Calculated properties

cubic Ga3AlP4 (P-43m, no. 215), Si replacing Al (Si_Al), defect formation energy minimized over growth conditions
functional: r²SCAN with HSE06 band edges
remark: further charges may be stable
E_form at the VBM (q = +1): -1.03 eV
E_form at the VBM (q = 0): 1.22 eV

cubic YPdPtSn (F-43m, no. 216)
functional: r2SCAN
density of states at the Fermi energy: 0.44 per eV per atom